DFT results

According to PET-OMAD-S (machine-learned potential), rhombohedral HgMgS2 [R3m] has a unit cell volume (hexagonal axes, 12 atoms) of 286.2 Å³.
According to BLYP, orthorhombic Ca2Ge has a unit cell volume of 348.7 Å³, a number of atoms in the cell of 12 and a volume per atom of 29.06 Å³.
According to HSE06, hexagonal SrNiS3 [P6_3/mmc] has a unit cell volume (Z = 2) of 203.8 Å³.
At the PET-MAD-S 1.6+D3(BJ) (machine-learned potential) level, monoclinic WSSe [Cm] shows a unit cell volume (24 atoms) of 465.0 Å³.
According to r2SCAN, monoclinic Ca8Ir2Sn [C2] has a unit cell volume (22 atoms) of 691.9 Å³.
At the PBE level, MnFe2CoNi2 [P2/m] shows a unit cell volume of 70.14 Å³, a number of formula units Z of 1 and a volume per atom of 11.69 Å³.
At the PBE level, rutile WO2 [P4_2/mnm] shows a unit cell volume (Z = 2) of 66.77 Å³ and a volume per atom of 11.13 Å³.
At the r2SCAN level, rhombohedral Pd3TlInSe2 [R-3m] shows a unit cell volume (hexagonal axes, Z = 3) of 431.1 Å³ and a volume per atom of 20.53 Å³.
At the HSE06 level, tetragonal BaAl2S4 [P4/nbm] shows a unit cell volume (Z = 2) of 359.8 Å³.
According to PET-OMAD-S (machine-learned potential), trigonal SrBeAsH [P3m1] has a unit cell volume of 63.17 Å³, a number of formula units Z of 1 and a volume per atom of 15.79 Å³.
According to r2SCAN, LaCu2In [Fm-3m] has a unit cell volume of 321.6 Å³ and a number of formula units Z of 4.
At the r2SCAN level, LiScTeS4 [Imma] shows a unit cell volume (Z = 4) of 628.0 Å³.